Computed values

- Ta4VN5 (P-6m2): r²SCAN atomic volume 10.4 Å3/atom
- RuCo₄Cu₄ (I4/mmm, No. 139): GGA-PBEsol atomic volume 11.2 Å3/atom
- GaSb (Pa3̄, No. 205), (111) in-plane biaxial strain of -0.8%: r²SCAN atomic volume 26.2 Å3/atom
- PtBiSn₆ (R3̄, No. 148): vdW-DF3-opt2 atomic volume 27.7 Å3/atom
- RbBiZnSe₃ (P2₁/m, No. 11): r²SCAN+rVV10 atomic volume 30.7 Å3/atom
- Sc2Zn (I4/mmm): r²SCAN atomic volume 20.9 Å3/atom
- MgAl₁₀O₁₆ (R3m, No. 160), uniaxial [11̄00] strain of +1.6%: PET-OMAD-S (machine-learned potential) atomic volume 9.5 Å3/atom
- PtSn₅Se₄ (I4/mmm, No. 139): r²SCAN+rVV10 atomic volume 24.8 Å3/atom
- NbMoCr₄ (F4̄3m, No. 216): r²SCAN atomic volume 13.3 Å3/atom
- La4As3Te (Pmmm): r²SCAN+rVV10 atomic volume 30.4 Å3/atom
- Sr₂In₆Ge (P3̄m1, No. 164): GGA-PBEsol atomic volume 26.8 Å3/atom
- Ca2Au3Bi (P6/mmm): r²SCAN atomic volume 24.1 Å3/atom
- IrIn6 (P4/mmm), -3% biaxial strain in the (110) plane: r²SCAN atomic volume 23.5 Å3/atom
- LiHgPu2O8 (Cmmm): r²SCAN atomic volume 13.8 Å3/atom
- Ti3W4B8 (P42mc): r²SCAN atomic volume 9.9 Å3/atom
- K₂Hg₃Ta₂S₈ (C2, No. 5): r²SCAN+rVV10 atomic volume 26.7 Å3/atom